Simulation summary

According to r2SCAN, tetragonal intermetallic LaPd6Sn (space group P4/mmm) (remark: metallic, and in good metals electrons carry most of the heat) has a bulk modulus divided by modulus of rigidity of 2.88, a longitudinal speed of sound of 4.31 km s⁻¹, a transverse sound velocity of 2.10 km s⁻¹, an average sound speed v_avg of 2.36 km s⁻¹, a Debye temperature (Θ_D) of 271 K and a minimum lattice thermal conductivity of 0.71 W m-1 K-1.

According to r2SCAN, Mg4Rh3Cu (space group I4/mmm) (remark: metallic, and in good metals electrons carry most of the heat) has a bulk modulus divided by modulus of rigidity of 1.95, a longitudinal speed of sound of 5.40 km s⁻¹, a transverse sound velocity of 2.98 km s⁻¹, an average sound speed v_avg of 3.32 km s⁻¹, a Debye temperature (Θ_D) of 404 K and a minimum lattice thermal conductivity of 1.1 W m-1 K-1.

At the r2SCAN level, AuAsO4 (space group C2/c) shows a bulk modulus divided by modulus of rigidity of 1.81, a longitudinal speed of sound of 2.85 km s⁻¹, a transverse sound velocity of 1.61 km s⁻¹, an average sound speed v_avg of 1.79 km s⁻¹, a Debye temperature (Θ_D) of 214 K and a minimum lattice thermal conductivity of 0.55 W m-1 K-1.

According to r2SCAN, tetragonal intermetallic Y2MgPd (space group P4/mmm) (remark: metallic, and in good metals electrons carry most of the heat) has a bulk modulus divided by modulus of rigidity of 2.18, a longitudinal speed of sound of 4.25 km s⁻¹, a transverse sound velocity of 2.27 km s⁻¹, an average sound speed v_avg of 2.53 km s⁻¹, a Debye temperature (Θ_D) of 260 K and a minimum lattice thermal conductivity of 0.58 W m-1 K-1.

According to r2SCAN, rhombohedral intermetallic Zr2Cu2Zn15 (space group R-3m) (remark: metallic, and in good metals electrons carry most of the heat) has a bulk modulus divided by modulus of rigidity of 1.74, a longitudinal speed of sound of 5.12 km s⁻¹, a transverse sound velocity of 2.92 km s⁻¹, an average sound speed v_avg of 3.25 km s⁻¹, a Debye temperature (Θ_D) of 397 K and a minimum lattice thermal conductivity of 1.0 W m-1 K-1.

According to r2SCAN, cubic intermetallic TaRuIrZn (space group F-43m) has a bulk modulus divided by modulus of rigidity of 2.10, a longitudinal speed of sound of 5.33 km s⁻¹, a transverse sound velocity of 2.88 km s⁻¹, an average sound speed v_avg of 3.21 km s⁻¹, a Debye temperature (Θ_D) of 391 K and a minimum lattice thermal conductivity of 1.0 W m-1 K-1.

According to r2SCAN+rVV10, monoclinic gold indium zirconium telluride AuInZrTe3 (space group P21/m) has a bulk modulus divided by modulus of rigidity of 2.59, a longitudinal speed of sound of 2.64 km s⁻¹, a transverse sound velocity of 1.33 km s⁻¹, an average sound speed v_avg of 1.49 km s⁻¹, a Debye temperature (Θ_D) of 145 K and a minimum lattice thermal conductivity of 0.32 W m-1 K-1.

At the r2SCAN level, orthorhombic intermetallic CaNi2Al8 (space group Pbam) (remark: metallic, and in good metals electrons carry most of the heat) shows a bulk modulus divided by modulus of rigidity of 1.53, a longitudinal speed of sound of 7.27 km s⁻¹, a transverse sound velocity of 4.30 km s⁻¹, an average sound speed v_avg of 4.76 km s⁻¹, a Debye temperature (Θ_D) of 562 K and a minimum lattice thermal conductivity of 1.4 W m-1 K-1.

At the r2SCAN level, tetragonal strontium scandium oxide Sr3Sc2O6 (space group I4/mmm) shows a bulk modulus divided by modulus of rigidity of 2.07, a longitudinal speed of sound of 6.41 km s⁻¹, a transverse sound velocity of 3.48 km s⁻¹, an average sound speed v_avg of 3.88 km s⁻¹, a Debye temperature (Θ_D) of 468 K and a minimum lattice thermal conductivity of 1.2 W m-1 K-1.

At the r2SCAN+rVV10 level, tetragonal silver indium selenide AgIn5Se8 (space group P-42m) shows a bulk modulus divided by modulus of rigidity of 2.22, a longitudinal speed of sound of 3.14 km s⁻¹, a transverse sound velocity of 1.66 km s⁻¹, an average sound speed v_avg of 1.86 km s⁻¹, a Debye temperature (Θ_D) of 182 K and a minimum lattice thermal conductivity of 0.39 W m-1 K-1.

At the r2SCAN level, tetragonal intermetallic Ru4Rh4Pt (space group I4/mmm) (remark: metallic, and in good metals electrons carry most of the heat) shows a bulk modulus divided by modulus of rigidity of 1.65, a longitudinal speed of sound of 6.35 km s⁻¹, a transverse sound velocity of 3.68 km s⁻¹, an average sound speed v_avg of 4.09 km s⁻¹, a Debye temperature (Θ_D) of 507 K and a minimum lattice thermal conductivity of 1.3 W m-1 K-1.

At the r2SCAN+rVV10 level, trigonal WMoSe3S (space group P3m1) shows a bulk modulus divided by modulus of rigidity of 1.41, a longitudinal speed of sound of 3.69 km s⁻¹, a transverse sound velocity of 2.23 km s⁻¹, an average sound speed v_avg of 2.47 km s⁻¹, a Debye temperature (Θ_D) of 271 K and a minimum lattice thermal conductivity of 0.62 W m-1 K-1.

According to r2SCAN, trigonal intermetallic Ba7Al13 (space group P-3m1) (remark: metallic, and in good metals electrons carry most of the heat) has a bulk modulus divided by modulus of rigidity of 1.31, a longitudinal speed of sound of 4.46 km s⁻¹, a transverse sound velocity of 2.74 km s⁻¹, an average sound speed v_avg of 3.03 km s⁻¹, a Debye temperature (Θ_D) of 300 K and a minimum lattice thermal conductivity of 0.61 W m-1 K-1.

At the r2SCAN level, orthorhombic intermetallic VFeCoIr (space group Pmmm) (remark: metallic, and in good metals electrons carry most of the heat) shows a bulk modulus divided by modulus of rigidity of 1.89, a longitudinal speed of sound of 5.45 km s⁻¹, a transverse sound velocity of 3.03 km s⁻¹, an average sound speed v_avg of 3.38 km s⁻¹, a Debye temperature (Θ_D) of 434 K and a minimum lattice thermal conductivity of 1.2 W m-1 K-1.

According to r2SCAN, tetragonal intermetallic La2YCu (space group P4mm) (remark: metallic, and in good metals electrons carry most of the heat) has a bulk modulus divided by modulus of rigidity of 1.66, a longitudinal speed of sound of 3.40 km s⁻¹, a transverse sound velocity of 1.97 km s⁻¹, an average sound speed v_avg of 2.18 km s⁻¹, a Debye temperature (Θ_D) of 211 K and a minimum lattice thermal conductivity of 0.43 W m-1 K-1.

At the r2SCAN level, monoclinic calcium ruthenium germanide CaRuGe2 (space group P21/m) (remark: metallic, and in good metals electrons carry most of the heat) shows a bulk modulus divided by modulus of rigidity of 2.79, a longitudinal speed of sound of 4.86 km s⁻¹, a transverse sound velocity of 2.39 km s⁻¹, an average sound speed v_avg of 2.69 km s⁻¹, a Debye temperature (Θ_D) of 296 K and a minimum lattice thermal conductivity of 0.73 W m-1 K-1.

At the r2SCAN level, Mg2Co3As (space group R-3m) (remark: metallic, and in good metals electrons carry most of the heat) shows a bulk modulus divided by modulus of rigidity of 1.61, a longitudinal speed of sound of 5.97 km s⁻¹, a transverse sound velocity of 3.47 km s⁻¹, an average sound speed v_avg of 3.85 km s⁻¹, a Debye temperature (Θ_D) of 481 K and a minimum lattice thermal conductivity of 1.3 W m-1 K-1.

At the r2SCAN level, tetragonal Ca4As2S (space group I-42d) shows a bulk modulus divided by modulus of rigidity of 1.62, a longitudinal speed of sound of 5.11 km s⁻¹, a transverse sound velocity of 2.98 km s⁻¹, an average sound speed v_avg of 3.30 km s⁻¹, a Debye temperature (Θ_D) of 338 K and a minimum lattice thermal conductivity of 0.73 W m-1 K-1.

At the r2SCAN level, tetragonal cobalt nickel platinum nitride CoNi2PtN (space group P4/mmm) (remark: metallic, and in good metals electrons carry most of the heat) shows a bulk modulus divided by modulus of rigidity of 2.63, a longitudinal speed of sound of 5.49 km s⁻¹, a transverse sound velocity of 2.76 km s⁻¹, an average sound speed v_avg of 3.10 km s⁻¹, a Debye temperature (Θ_D) of 417 K and a minimum lattice thermal conductivity of 1.3 W m-1 K-1.

At the r2SCAN+U level, monoclinic rubidium iron oxide Rb8Fe2O7 (space group P21/c) shows a bulk modulus divided by modulus of rigidity of 2.22, a longitudinal speed of sound of 3.78 km s⁻¹, a transverse sound velocity of 2.01 km s⁻¹, an average sound speed v_avg of 2.24 km s⁻¹, a Debye temperature (Θ_D) of 240 K and a minimum lattice thermal conductivity of 0.56 W m-1 K-1.

According to r2SCAN+rVV10, orthorhombic CuInTeS (space group I212121) has a bulk modulus divided by modulus of rigidity of 2.71, a longitudinal speed of sound of 4.08 km s⁻¹, a transverse sound velocity of 2.03 km s⁻¹, an average sound speed v_avg of 2.28 km s⁻¹, a Debye temperature (Θ_D) of 231 K and a minimum lattice thermal conductivity of 0.53 W m-1 K-1.

At the r2SCAN level, rhombohedral magnesium indium niobium oxide Mg2InNbO6 (space group R3) shows a bulk modulus divided by modulus of rigidity of 2.00, a longitudinal speed of sound of 7.24 km s⁻¹, a transverse sound velocity of 3.97 km s⁻¹, an average sound speed v_avg of 4.42 km s⁻¹, a Debye temperature (Θ_D) of 588 K and a minimum lattice thermal conductivity of 1.7 W m-1 K-1.

According to r2SCAN, tetragonal cerium scandium silicide CeScSi (space group I4/mmm) (remark: metallic, and in good metals electrons carry most of the heat) has a bulk modulus divided by modulus of rigidity of 1.50, a longitudinal speed of sound of 4.94 km s⁻¹, a transverse sound velocity of 2.94 km s⁻¹, an average sound speed v_avg of 3.25 km s⁻¹, a Debye temperature (Θ_D) of 332 K and a minimum lattice thermal conductivity of 0.71 W m-1 K-1.

At the r2SCAN level, Ag2BiAlS4 (space group Pmn21) shows a bulk modulus divided by modulus of rigidity of 3.73, a longitudinal speed of sound of 3.56 km s⁻¹, a transverse sound velocity of 1.58 km s⁻¹, an average sound speed v_avg of 1.79 km s⁻¹, a Debye temperature (Θ_D) of 185 K and a minimum lattice thermal conductivity of 0.45 W m-1 K-1.

At the r2SCAN+rVV10 level, Nb2WSeS5 (space group Cm) (remark: metallic, and in good metals electrons carry most of the heat) shows a bulk modulus divided by modulus of rigidity of 1.59, a longitudinal speed of sound of 4.12 km s⁻¹, a transverse sound velocity of 2.41 km s⁻¹, an average sound speed v_avg of 2.67 km s⁻¹, a Debye temperature (Θ_D) of 296 K and a minimum lattice thermal conductivity of 0.69 W m-1 K-1.

According to r2SCAN, CaY2Pd3 (space group P4/mmm) (remark: metallic, and in good metals electrons carry most of the heat) has a bulk modulus divided by modulus of rigidity of 2.44, a longitudinal speed of sound of 4.10 km s⁻¹, a transverse sound velocity of 2.11 km s⁻¹, an average sound speed v_avg of 2.36 km s⁻¹, a Debye temperature (Θ_D) of 253 K and a minimum lattice thermal conductivity of 0.60 W m-1 K-1.

According to r2SCAN, cubic intermetallic Y6Pd13Ga4 (space group Im-3m) (remark: metallic, and in good metals electrons carry most of the heat) has a bulk modulus divided by modulus of rigidity of 2.76, a longitudinal speed of sound of 4.65 km s⁻¹, a transverse sound velocity of 2.30 km s⁻¹, an average sound speed v_avg of 2.58 km s⁻¹, a Debye temperature (Θ_D) of 290 K and a minimum lattice thermal conductivity of 0.73 W m-1 K-1.

At the r2SCAN+rVV10 level, monoclinic indium bismuth telluride In4BiTe2 (space group C2/m) (remark: metallic, and in good metals electrons carry most of the heat) shows a bulk modulus divided by modulus of rigidity of 3.48, a longitudinal speed of sound of 2.63 km s⁻¹, a transverse sound velocity of 1.20 km s⁻¹, an average sound speed v_avg of 1.35 km s⁻¹, a Debye temperature (Θ_D) of 126 K and a minimum lattice thermal conductivity of 0.27 W m-1 K-1.

At the r2SCAN level, TiMnRuSb (space group F-43m) shows a bulk modulus divided by modulus of rigidity of 1.84, a longitudinal speed of sound of 6.35 km s⁻¹, a transverse sound velocity of 3.56 km s⁻¹, an average sound speed v_avg of 3.96 km s⁻¹, a Debye temperature (Θ_D) of 484 K and a minimum lattice thermal conductivity of 1.3 W m-1 K-1.

According to r2SCAN, rhombohedral intermetallic NbV2W2 (space group R-3m) (remark: metallic, and in good metals electrons carry most of the heat) has a bulk modulus divided by modulus of rigidity of 4.52, a longitudinal speed of sound of 4.93 km s⁻¹, a transverse sound velocity of 2.04 km s⁻¹, an average sound speed v_avg of 2.31 km s⁻¹, a Debye temperature (Θ_D) of 277 K and a minimum lattice thermal conductivity of 0.82 W m-1 K-1.

According to r2SCAN, L12 LuPt3 (space group Pm-3m) (remark: metallic, and in good metals electrons carry most of the heat) has a bulk modulus divided by modulus of rigidity of 2.34, a longitudinal speed of sound of 4.09 km s⁻¹, a transverse sound velocity of 2.14 km s⁻¹, an average sound speed v_avg of 2.39 km s⁻¹, a Debye temperature (Θ_D) of 279 K and a minimum lattice thermal conductivity of 0.71 W m-1 K-1.

At the r2SCAN level, monoclinic silver magnesium fluoride Ag3MgF7 (space group C2/m) shows a bulk modulus divided by modulus of rigidity of 3.05, a longitudinal speed of sound of 4.04 km s⁻¹, a transverse sound velocity of 1.93 km s⁻¹, an average sound speed v_avg of 2.17 km s⁻¹, a Debye temperature (Θ_D) of 272 K and a minimum lattice thermal conductivity of 0.78 W m-1 K-1.